Q: What does r2SCAN-L give for Ti3AlC in Pm-3m?
A: The volume of the conventional unit cell (5 atoms) is 72.28 Å³ and the volume per atom is 14.46 Å³.